PBE0 predicts that the Ga–O complex (Ga_{Al}–O_{i}) in sapphire (Al2O3) (remark: some electrons of Ga_Al–O_i(-4) may be the host's own; Ga_Al–O_i(-4) may not be converged) has a (2−/4−) charge transition level above the VBM of 7.96 eV.
HSE06 predicts that antisite Sb on the Ga sublattice (Sb_{Ga}) in Ga7AlSb8 (F-43m) (site 4a at 0 0 0) (remark: further charges may be stable) has a (2+/+) charge transition level above the VBM of 0.45 eV, a (2+/+) charge transition level below the CBM of 0.48 eV, a (+/0) charge transition level above the VBM of 0.82 eV and a (+/0) charge transition level below the CBM of 0.11 eV.